First-principles data

Crystal, Symmetry, Theory, Remark, Result
Hg4SeS3, #215, r²SCAN, -, cell volume 214.9 Å³; number of formula units Z 1
Ni4LaGe, #65, PET-OMat-S (machine-learned potential), -, unit-cell volume (12 atoms) 177.6 Å³
Ni2PdTi3, #123, PET-OMat-S (machine-learned potential), -, conventional cell volume 85.57 Å³; number of atoms in the cell 6
AgRb3I4, #65, PBEsol, -, unit cell volume (16 atoms) 691.6 Å³
ZnCuBa2, #160, PBEsol, -, cell volume V (hexagonal axes) 424.9 Å³; number of formula units Z 3
wurtzite CdO, P63mc, PBE, -, cell volume V (4 atoms) 68.31 Å³
CH4LiO3P, #14, r2SCAN+rVV10, -, volume of the conventional unit cell 386.4 Å³; number of atoms in the cell 40; volume per atom 9.660 Å³
Cr2Mg5O7, #156, r2SCAN+U, -, cell volume 140.6 Å³; number of atoms in the cell 14
Ga5N3As2, C2, PBEsol, -, unit cell volume (20 atoms) 301.1 Å³
AlCdZr2, #123, SOGGA, -, cell volume V 78.07 Å³; number of atoms in the cell 4
WNbTaHfC4, #8, HSE06, -, volume of the conventional unit cell (16 atoms) 177.5 Å³; volume per atom 11.09 Å³
HfIr2Pt, P-3m1, r²SCAN, -, unit cell volume (12 atoms) 185.8 Å³; volume per atom 15.48 Å³
Tl2TeO3, #143, HSE06, -, unit cell volume (Z = 1) 149.7 Å³
SbB4As3O16, #81, r2SCAN+rVV10, -, conventional cell volume 277.2 Å³; number of formula units Z 1
Mo3W2Ta, #139, r²SCAN, -, unit cell volume 384.8 Å³; number of formula units Z 4
MoNbGaO7, #2, r2SCAN+rVV10, -, conventional cell volume (40 atoms) 447.2 Å³; volume per atom 11.18 Å³
ordered WS1.5Te0.5, #31, r2SCAN+D3(BJ), -, volume of the conventional unit cell 238.6 Å³; number of atoms in the cell 12; volume per atom 19.88 Å³
CoVO5As, #15, HSE06, -, cell volume 377.6 Å³; number of atoms in the cell 32
GeSnO4, #47, rigid-ion Morse (force field), -, unit-cell volume 128.3 Å³; number of formula units Z 2
V2HfSi, Fm-3m, PBEsol, doubtful, unit cell volume (Z = 4) 228.0 Å³; volume per atom 14.25 Å³
ordered WS0.5Se1.5, #12, LDA, -, unit cell volume (24 atoms) 459.5 Å³
NdLi3C, #99, r2SCAN+rVV10, -, volume of the unit cell 216.2 Å³; number of atoms in the cell 10
Zn3Hg2MgCaS7, #8, r²SCAN, -, conventional cell volume (Z = 2) 648.0 Å³
Pt2CoW2Si4, #156, SOGGA11, -, cell volume V (9 atoms) 144.7 Å³; volume per atom 16.08 Å³
Al3Sc5, #139, r²SCAN, -, cell volume 330.9 Å³; number of formula units Z 2
Mg2GeO4, #122, SevenNet-0 (machine-learned potential), -, volume of the unit cell (28 atoms) 351.8 Å³
In2YCsI2Br4, #1, LDA, -, volume of the conventional unit cell 355.5 Å³; number of atoms in the cell 10
AlSb, -, "PET-OMATPES (a learned potential that was trained on r2SCAN), at its own relaxed structure and not DFT's", -, conventional cell volume (Z = 4) 236.2 Å³
Au3V4, #191, PBEsol, -, volume of the unit cell 107.8 Å³; number of atoms in the cell 7
AlPt2Hf2Sb, #122, r²SCAN, -, cell volume (Z = 4) 490.1 Å³
Co5Li5B2, #216, PBE, -, unit cell volume (Z = 8) 1013 Å³
GaNiLi2, #216, r²SCAN, -, unit-cell volume 198.1 Å³; number of atoms in the cell 16; volume per atom 12.38 Å³